Calculated properties

At the RPA+ on r²SCAN's orbitals level, interstitial Fe diffusion in hafnium silicate (zircon-type, triply positive, unpaired electrons: 5) (remark: this method missed its lab check) shows a diffusion barrier along [0 0 1] of 0.40 eV.
At the r2SCAN meta-GGA level, vacancy-assisted diffusion of substitutional S on As sites in cubic gallium arsenide (space group F-43m) (zinc-blende, doubly negative) shows a migration energy (E<sub>m</sub>) for three-dimensional transport of 3.12 eV.
According to r²SCAN on a learned potential's paths, F migration by the interstitial mechanism in rhombohedral YOF (space group R-3m) (charge: -1, path: the easiest) has a migration barrier of 1.14 eV.
According to r²SCAN+rVV10 on a learned potential's paths, interstitial Te diffusion in cubic ordered Cd<sub>0.25</sub>Zn<sub>0.75</sub>Te (space group P-43m) (path: the easiest) has a migration barrier of 0.05 eV.
According to RPA+ on r²SCAN's orbitals, interstitial Cu diffusion in boron nitride (hexagonal, net charge 0, unpaired electrons: 1) (remark: The program warned of lost_moment; this method missed its lab check) has a (0 0 1) in-plane migration barrier of 0.21 eV.
According to r2SCAN meta-GGA, vacancy-assisted diffusion of substitutional F on O sites in silica (α-quartz, singly positive) (remark: r2SCAN's barrier changed by +0.31 eV from the smaller supercell to the larger, so it may not be converged in the cell's size; The r2SCAN search in 72 sites also met a path whose top is at only about 4.1 eV; At the highest saddle the closed shell isn't the lowest electronic state; this method missed its lab check) has a migration energy barrier for 3D percolation of 4.78 eV.
At the r2SCAN meta-GGA level, interstitial Mn diffusion in gallium phosphide (zinc-blende, doubly positive, unpaired electrons: 5) shows a migration energy barrier for 3D percolation of 0.92 eV.
At the HSE06 hybrid DFT level, interstitial Na diffusion in carbon (diamond-cubic, singly positive) shows a migration energy barrier for 3D percolation of 2.10 eV.